| Compound | Symmetry | Case | Method | Transition level above valence band (+2/+1) [eV] | Transition level below conduction band (+2/+1) [eV] | Transition level above valence band (+1/0) [eV] | Transition level below conduction band (+1/0) [eV] | Transition level above valence band (0/-1) [eV] | Transition level below conduction band (0/-1) [eV] |
|---|---|---|---|---|---|---|---|---|---|
| SrSc2F8 | C2/m | Sc vacancy | hybrid DFT (HSE06) | 1.00 | 7.11 | 1.24 | 6.87 | 1.51 | 6.60 |